According to WC, hexagonal MgNi₂Te₃ (P6₃22) (+0.8% biaxial strain parallel to (0001)) has a mean density of states in a window of roughly ±0.4 eV centred on EF of 0.646 states/eV per atom.
According to PET-MAD-S 1.6 (machine-learned potential), Y2In2S (R-3m) (-1% biaxial strain in the (0001) plane) has a mean atomic volume of 26 Å^3/atom.